{"compound": "C17H15NO4", "space_group": "P1, No. 1", "method": "HSE06", "calculated minimum direct energy gap [eV]": 3.52, "calculated fundamental gap including spin–orbit effects [eV]": 3.50}
{"compound": "NiRh9Ir2", "space_group": "P4/mmm, No. 123", "method": "r²SCAN", "average Ni Bader charge [e]": 0.24, "average Rh Bader charge [e]": 0.01, "average Ir Bader charge [e]": -0.15}
{"compound": "HfZn3", "space_group": "Fm-3m", "method": "r²SCAN", "bulk modulus [GPa]": 112}
{"compound": "Ho3Pt4", "space_group": "R-3, No. 148", "method": "r²SCAN", "shear elastic modulus [GPa]": 33.8, "modulus of elasticity [GPa]": 93.3, "lateral contraction ratio ν": 0.38, "ρ [g/cm³]": 15.1, "bulk modulus [GPa]": 128, "universal anisotropic index": 0.36}
{"compound": "Rb3Sn2I5Cl2", "space_group": "I4/mmm, No. 139", "method": "r2SCAN+rVV10", "energy above the hull (EAH) [meV/atom]": 98, "cohesive energy [eV per atom]": 2.85, "ρ [g/cm³]": 3.67, "energy of formation including the spin-orbit interaction [eV per atom]": -1.228}
{"compound": "MgSc2InN", "space_group": "P4/mmm, No. 123", "method": "MACE-MPA-0 (machine-learned potential)", "bulk modulus [GPa]": 89}
{"compound": "Y4Ag3Ga", "space_group": "R-3m", "method": "r²SCAN", "average Y Bader charge [e]": 1.58, "average Ag Bader charge [e]": -1.54, "average Ga Bader charge [e]": -1.70}
{"compound": "La3Pt5Al6", "space_group": "Pmmn, No. 59", "method": "r²SCAN", "enthalpy of formation [eV per atom]": -1.10}